Calculations on Ag1 Cl6 Sc1 Zn1 in P-31c with DFT (r2SCAN) yield an E_form of -1.67 eV per atom.
Calculations on Au1 O4 Y2 in I4/mmm with DFT (r2SCAN) yield an E_form of -2.63 eV per atom.
With r²SCAN+rVV10, we obtain for Ag1 Cd1 In1 S3 in Cc an E_form of -0.62 eV per atom.
Calculations on Cr1 Cs3 S4 in Cm with r²SCAN+rVV10 yield an E_form of -1.16 eV per atom.
Calculations on Hf1 S1 Se5 Zr2 in P3m1 with DFT (r2SCAN) (remark: doubtful: it includes the strain energy of another functional's geometry) yield an E_form of -1.61 eV per atom.
With DFT (r2SCAN), we obtain for Ga4 La1 Y3 in P4/mmm an E_form of -0.63 eV per atom.
Calculations on AuCrSnTe5 in P2/m with r²SCAN+rVV10 yield an E_form of -0.24 eV per atom.
Calculations on Br1 H1 Te1 Ti1 in R3m with r²SCAN+D3(BJ) yield an E_form of -0.93 eV per atom.
With DFT (r2SCAN), we obtain for Ba3 F2 O5 Sc2 in I4/mmm an E_form of -3.66 eV per atom.
With DFT (LDA), we obtain for Ti5C2N3 in Immm (remark: doubtful: it includes the strain energy of another functional's geometry) an E_form of -1.69 eV per atom.
Calculations on Ba2 Bi1 In1 Se5 in Cmc2₁ with AM05 yield an E_form of -1.22 eV per atom.
With DFT (r2SCAN), we obtain for Ca1 Nb18 O45 in C2/m an E_form of -2.88 eV per atom.